First-principles data

compound	space group	case	method	remark	result	lab value
La2RhAl3	P63/mmc	-	r2SCAN	-	interband ε2 (3 eV) 15; interband ε2 (5 eV) 7.2	-
Ba2ZnNpO6	Fm-3m	-	r2SCAN+U	-	field gradient's asymmetry (O) 0.00; quadrupole coupling size (O) 2.40 MHz; highest NQR line (O) 0.721 MHz	-
orthorhombic Ba$_{3}$SeS$_{2}$	Immm	p-type transport	HSE06 with spin–orbit coupling	-	highest power factor over relaxation time (300 K) 22 ×10¹⁰ W/(m K² s); highest power factor over relaxation time (600 K) 48 ×10¹⁰ W/(m K² s); highest power factor over relaxation time (900 K) 65 ×10¹⁰ W/(m K² s)	-
monoclinic BaTe$_{6}$	P2$_{1}$/m	-	r2SCAN+rVV10	elastically unstable	elastic constant (C44) -4.1 GPa; elastic constant (C55) 11.4 GPa; elastic constant (C66) 3.6 GPa; elastic constant (C15) -2.3 GPa; elastic constant (C25) 1.1 GPa; elastic constant (C35) 4.6 GPa	-
tetragonal CaGe$_{3}$	I4/mmm	-	r2SCAN	-	resistivity rise at 300 K 0.35 % per K; resistivity at 77 K 10 μΩ cm; resistivity of 8nm wire along best of three axes at 300 K 52 μΩ cm; current weighted mean free path at 300 K 3.4 nm; Drude lifetime at 300 K 4.1 fs; electronic thermal conductivity by Wiedemann Franz at 300 K 14 W/(m K)	-
La4BiSb2Te	P2/m	-	r2SCAN+rVV10	-	states at the Fermi level per eV per atom of its element (La 5d) 0.43; states at the Fermi level per eV per atom of its element (La 4f) 0.067; states at the Fermi level per eV per atom of its element (Bi 6s) 0.001; states at the Fermi level per eV per atom of its element (Bi 6p) 0.079; states at the Fermi level per eV per atom of its element (Sb 5s) 0.001; states at the Fermi level per eV per atom of its element (Sb 5p) 0.063	-
monoclinic C$_{32}$H$_{28}$CaO$_{14}$PbS$_{4}$	C2/m	(010) surface, terminated by 2 H, with C$_{2}$S beneath, from the bulk band edges	HSE06	-	surface ionization energy 5.82 eV	-
orthorhombic SnO$_{2}$ (tin dioxide)	Pbca	(210) surface	r2SCAN	-	surface ionization energy 7.56 eV	SnO2 (P42/mnm): surface ionisation energy = 7.9 eV (valence band maximum relative to vacuum)
tetragonal CaMgRh$_{2}$Ge$_{2}$	P4mm	-	r2SCAN	-	states at the Fermi level per eV per atom of its element (Ca 3d) 0.41; states at the Fermi level per eV per atom of its element (Rh 4d) 0.36; states at the Fermi level per eV per atom of its element (Ge 4s) 0.065; states at the Fermi level per eV per atom of its element (Ge 4p) 0.39	-
triclinic PdTeI$_{2}$	P$\bar{1}$	-	r2SCAN+rVV10	-	bulk over shear modulus 1.93; longitudinal sound speed 2.33 km/s; transverse sound speed 1.29 km/s; mean sound speed 1.44 km/s; Debye temperature 136 K; minimum lattice thermal conductivity 0.28 W/(m K)	-
tetragonal SrCuIn$_{2}$Ge	I4mm	-	SevenNet-l3i5 (machine-learned potential)	-	shear modulus (Hill average) 12.87 GPa; Young's modulus (Hill average) 35.42 GPa; elastic constant C11 67.39 GPa; elastic constant C12 31.14 GPa; elastic constant C13 39.45 GPa; elastic constant C33 78.04 GPa	-
tetragonal Cs$_{4}$NpO$_{5}$	I4/m	-	r2SCAN+rVV10	-	mean electron effective mass 0.94 electron masses	-